Computed values

## ZrSiO4 (100)/In (101) interface
r²SCAN+rVV10 results
remark: this method failed a lab check: a work of adhesion's change between two substrates
W_sep: 0.56 J/m2
W_ad (capped at 2γ_metal): 0.56 J/m2
contact angle θ: 85 °